Computed values

| Formula | Symmetry | expt. | Method | Result |
|---|---|---|---|---|
| PdAu2Bi | F-43m | - | DFT-r2SCAN | E_f -0.03 eV per atom |
| gamma-cobalt(II) orthosilicate | - | Co2SiO4 (olivine, Pnma): ordered moment = 3.86 μB (single crystal, for Co, 2.5 K, Co1 site (0,0,0), total moment, single-crystal neutron diffraction) | r2SCAN+U | magnetic moment on the cobalt atom 2.62 μB; magnetic moment on the oxygen atom 0.10 μB |
| La2RhAu3 | Pmm2 | - | DFT-r2SCAN | density 11.1 g/cm^3 |
| V2PtN | R-3m, #166 | - | DFT-r2SCAN | ρλ figure of merit along the worst transport axis 23.9 ×10⁻¹⁶ Ω m² |